Simulation summary

## ScPtGa4 in Cmcm
r²SCAN results
energy above hull: 56 meV/atom
cohesive energy: 4.12 eV/atom
states at Fermi level: 0.26 per eV per atom
unenhanced Sommerfeld coefficient: 3.72 mJ/(mol K²)
density: 8.35 g/cm³
formation energy with spin-orbit coupling: -0.605 eV/atom